Computed values

* PbNiF6 (R-3): r2SCAN+U degree of cancellation of the positive thermal expansivity contribution by negative-γ phonon modes at room temperature (Hubbard-corrected r2SCAN) 1 %, r2SCAN+U linear expansion coefficient α_L along the direction of greatest thermal expansion at room temperature 32.1 10⁻⁶/K, lowest eigenvalue α_min of the thermal expansion tensor (r2SCAN+U, T = 300 K) 0.9 10⁻⁶/K, thermal expansion coefficient along the axis of lowest expansion at room temperature (r2SCAN+U) 0.9 10⁻⁶/K
* CaAg2SiSe4 (I222), interstitial H (H_i), under the most favorable growth conditions for the defect: r2SCAN+rVV10 with HSE06 band edges formation energy at the VBM for charge state 0 1.07 eV, formation energy at the VBM for charge state -1 1.09 eV
* Ba3Cu6SiGe2 (C2/m), (001) in-plane biaxial strain of +0.75%: PBEsol (remark: doubtful) E(ε) − E(0) 1.408 meV per atom
* ZnBiP (P3m1): MACE-MPA-0 (machine-learned potential) lowest q = 0 optical phonon frequency ν_opt (minus sign if imaginary) -27.14 cm-1
* Ba6PdAu (R-3): r²SCAN elastic constant C11 22.6 GPa, elastic constant C12 7.3 GPa, elastic constant C13 7.6 GPa, elastic constant C33 27.9 GPa, elastic constant C44 6.4 GPa, elastic constant C14 -1.5 GPa
* SrPd2F11 (I4/mcm): r²SCAN electric field gradient V_zz at Sr 2.38 ×10²¹ V/m², asymmetry parameter η of the Sr EFG tensor 0.00, Sr quadrupolar coupling constant C_Q (absolute value) 17.5 MHz, highest Sr NQR frequency 2.92 MHz
* ZnY2SnN4 (I-42m): HSE06 calculated band gap E_g 1.79 eV
* Y5Si2 (P1): r²SCAN (remark: the magnetic order is undecided) largest local moment 0.39 Bohr magnetons, saturation magnetization 0.03 T, modulus of the electron spin polarization P(E_F) 9 %
* orthorhombic Gd2TiO5: r²SCAN b-axis electron effective mass 2.0 m₀, electron effective mass along a 7.0 m₀, electron effective mass along [001] 16 m₀
* Ni6ZnSn (P-6m2): r²SCAN modulus of the Ni atomic spin moment with SO coupling 0.38 Bohr magnetons
* α-Al2O3 (R-3c), vacancy–C defect pair (VO–CAl): HSE06 (remark: C_Al–v_O(-1) can rearrange into a lower defect; C_Al–v_O(-2) can rearrange into a lower defect; C_Al–v_O can rearrange into a lower defect) (−/2−) defect level above the top of the valence band 6.59 eV, (−/2−) defect level below the bottom of the conduction band 1.52 eV
* Al5PSb3As (Cm): SCAN (remark: doubtful: it includes the strain energy of another functional's geometry) ΔH_mix relative to Al5PAs4 (Imm2) and Al5PSb4 (Imm2) 13.29 meV per atom
* KCu2NbS4 (Ama2): r²SCAN mean energy of the filled sulfur 3p states measured from the valence band edge -3.08 eV
* F-43m BeS(110) on P42/mnm TiO2(100): r2SCAN+rVV10 with HSE06 band edges E_v(BeS) - E_v(TiO2) 1.59 eV, E_c(BeS) - E_c(TiO2) 2.29 eV
* ordered Sc0.625In0.375N (Pmmm), neutral In monovacancy (VIn) (site 3 of 3), supercell of 32 atoms: r²SCAN (remark: doubtful: the moment doesn't fit the electron count, so bands are partly filled on this k-mesh) total spin moment per cell 2.841 Bohr magnetons, highest spin magnetic moment among all atomic sites 0.387 Bohr magnetons
* MnFeB (P4/nbm), superlattice with 2/2 periodicity: PBEsol+DMFT largest long-lived d-shell local moment in the paramagnetic state 0.720 Bohr magnetons, largest equal-time local magnetic moment of any d shell 1.993 Bohr magnetons, m*/m_band 1.790
* Ti(0001)/MnPS3(001): r2SCAN+rVV10 d_min (film–substrate) 2.34 angstrom
* Ti2Fe2RhIrGa2 (P-4m2): r²SCAN log-log slope of magnetic moment versus volume 9.70, bulk modulus of elasticity 211 GPa
* hexagonal MoTe2(0001)/t-HfO2(101): r2SCAN+rVV10 with HSE06 band edges E_v(MoTe2) - E_v(HfO2) 2.56 eV, E_c(MoTe2) - E_c(HfO2) -2.54 eV
* MgLaIrGe2 (I-4m2), +3.6% uniaxial strain along [001]: HSEsol atomic volume 19.4 Å^3/atom
* Pd5Hg (Cmmm): r²SCAN lowest q = 0 optical phonon frequency ν_opt (minus sign if imaginary) 92.63 cm-1
* WS2 monolayer channel with an a-Y0.6Hf0.4O1.46N0.16 dielectric: r2SCAN with hybrid band edges (remark: a learned potential made the glass; this method failed its lab check) CBO (Y0.6Hf0.4O1.46N0.16 minus WS2) 2.778 eV, VBO (barrier for holes from WS2 into Y0.6Hf0.4O1.46N0.16) 0.283 eV
* HfMn6Ge6 (P6/mmm): r²SCAN square root of the c-axis mean-square displacement (MSD) of Hf at 298 K 0.068 angstrom, 298 K rms displacement ⟨u_⊥c²⟩^(1/2) of hafnium atoms 0.070 angstrom, square root of the c-axis mean-square displacement (MSD) of Mn at 298 K 0.063 angstrom, 298 K rms displacement ⟨u_⊥c²⟩^(1/2) of manganese atoms 0.060 angstrom, square root of the c-axis mean-square displacement (MSD) of Ge at 298 K 0.060 angstrom, 298 K rms displacement ⟨u_⊥c²⟩^(1/2) of germanium atoms 0.075 angstrom
* CeThN3H (P3m1): r2SCAN shifted to the HSE06 gap long-wavelength limit of the optical refractive index n_∞ 2.79, high-frequency dielectric constant 7.78, n at 589 nm 3.17, zero-frequency electronic birefringence Δn(0) 0.080, optical anisotropy Δn (589 nm) 0.166, threshold energy for direct absorption of 1 per micrometer 2.42 eV